{"formula": "Rb3AuO", "sg": "P63/mmc", "xc": "r²SCAN+rVV10", "Rb 4p orbital occupancy per atom": 6.0, "Rb 4p-band center vs. VBM (occupied states) [eV]": -11.16, "Au 5d orbital occupancy per atom": 10, "Au 5d-band center vs. VBM (occupied states) [eV]": -3.18, "O 2p orbital occupancy per atom": 5.4, "O 2p-band center vs. VBM (occupied states) [eV]": -0.42}
{"formula": "C25H31O2Rh", "sg": "P1", "xc": "r²SCAN+rVV10", "O 2p orbital occupancy per atom": 4.6, "O 2p-band center vs. VBM (occupied states) [eV]": -4.75}